orthorhombic V4CoNi3Si4 in No. 25
functional: PBEsol
volume: 13.2 Å³ per atom

tetragonal Sr2HfTiSe6 in No. 99
functional: PBEsol
volume: 26.2 Å³ per atom

monoclinic GaIn3N2Sb2 in No. 6
functional: r2SCAN+rVV10
volume: 20.8 Å³ per atom

cubic Li9Zn7N8 in No. 216
functional: r2SCAN
volume: 9.5 Å³ per atom

V3Mo5 in P4/mmm, at 4 GPa
functional: PBEsol
volume: 14.1 Å³ per atom

tetragonal HfTaMnFe in No. 99
functional: r2SCAN
volume: 14.8 Å³ per atom

tetragonal Sr2RhCu3Ga4 in No. 115
functional: r2SCAN
volume: 18.8 Å³ per atom

Mg4Pd7Sb4 in P-43m
functional: r2SCAN
volume: 17.9 Å³ per atom

monoclinic IrPtAl4 in No. 12
functional: MACE-MPA-0 (machine-learned potential)
volume: 14.6 Å³ per atom

tetragonal LaZn3Al in No. 107, uniaxial strain ∥ [110]: -0.8%
functional: PBEsol
volume: 19.1 Å³ per atom

BaRh2Ga2 in I4/mmm
functional: r2SCAN
volume: 20.7 Å³ per atom

tetragonal Y2ZrInN in No. 123
functional: rev-vdW-DF2
volume: 20.6 Å³ per atom

orthorhombic RuCoAl in No. 63, -0.8% (001) biaxial strain
functional: r2SCAN+rVV10
volume: 12.7 Å³ per atom

Mo4C in P21/c
functional: r2SCAN
volume: 13.9 Å³ per atom

triclinic C17H19IN2O in No. 2
functional: r2SCAN+rVV10
volume: 9.5 Å³ per atom

tetragonal Ba3BeN2S in No. 123
functional: r2SCAN
volume: 24.4 Å³ per atom